compound	symmetry	theory	result
Ba8Bi5Br	I-4, No. 82	r2SCAN+rVV10	E_f -1.4 eV atom⁻¹
MgTiIrPt	I-4m2, No. 119	r²SCAN	ρ(300 K) 11 μΩ·cm